First-principles data

r2SCAN meta-GGA gives Ti4NiPd in P4/mmm a conventional cell volume (Z = 1) of 91.16 Å³. r2SCAN meta-GGA gives BaMn3(PO4)3 in Imma a unit cell volume of 974.3 Å³ and a number of formula units Z of 4. r2SCAN meta-GGA gives SrReO4Cl in C2/m a unit cell volume of 579.0 Å³ and a number of formula units Z of 4. PET-OMAD-S (machine-learned potential) gives ZrNb3Ru in R3m a unit cell volume (hexagonal axes, 15 atoms) of 257.4 Å³ and a volume per atom of 17.16 Å³. r2SCAN meta-GGA gives Zr3Ta4C7 in R3m a volume of the unit cell (hexagonal axes, Z = 3) of 499.6 Å³. HSEsol predicts that Zr3Ag2PdAl3 in P-62m has a cell volume V (Z = 1) of 161.1 Å³. DFT (PBEsol) gives fluorite-type strontium chloride in Fm-3m a volume of the unit cell (12 atoms) of 330.9 Å³ and a volume per atom of 27.57 Å³. r²SCAN+U gives Cs2LiVF6 in C2/m a cell volume V of 344.6 Å³ and a number of atoms in the cell of 20. PET-OMAD-S (machine-learned potential) gives Hf3TiO8 in Immm a unit cell volume of 284.3 Å³ and a number of atoms in the cell of 24. r2SCAN meta-GGA predicts that BaMn2AsP in I4mm has a unit cell volume of 223.2 Å³ and a number of formula units Z of 2. r²SCAN+rVV10 gives Na4UO5 in I4/m a volume of the conventional unit cell (Z = 2) of 254.6 Å³. HSE12s predicts that Ca3ZnN in Pm-3m has a conventional cell volume of 117.3 Å³, a number of formula units Z of 1 and a volume per atom of 23.46 Å³. r2SCAN meta-GGA predicts that magnesium borohydride (Mg(BH4)2) in F222 has a unit cell volume of 1323 Å³ and a number of atoms in the cell of 88. PET-OMAD-S (machine-learned potential) predicts that Ta2Hf2CN3 in P-6m2 has a unit cell volume (8 atoms) of 89.77 Å³. N12 gives BSiPN4 in R3 a unit cell volume (hexagonal axes, 21 atoms) of 240.0 Å³. DFT (PBEsol) gives Sc2Ag2Al in Cmmm a unit cell volume of 187.7 Å³ and a number of atoms in the cell of 10. HSE06 hybrid DFT gives SrGaSi in P-6m2 a volume of the conventional unit cell (3 atoms) of 71.98 Å³. PET-MAD-S 1.6 (machine-learned potential) predicts that Te2V2O9 in Fdd2 has a unit cell volume (104 atoms) of 1379 Å³. r2SCAN meta-GGA gives Li2AlBO4 in Pmn2_1 a unit-cell volume (16 atoms) of 135.8 Å³. optB86b-vdW gives post-perovskite CaPtO3 a cell volume of 229.6 Å³ and a number of atoms in the cell of 20. CHGNet 0.3.0 (machine-learned potential) gives Fe2Co3PtNi2 in Pmmm a conventional cell volume (Z = 1) of 93.05 Å³. DFT (PBEsol) predicts that Ga5ScN6 in Cm has a unit cell volume of 283.6 Å³ and a number of atoms in the cell of 24. r2SCAN meta-GGA gives TiGeO4 in P2/c a unit cell volume (Z = 2) of 116.2 Å³. DFT (PBE) gives Ba5Ge3H in I4/mcm a unit cell volume (Z = 4) of 1217 Å³.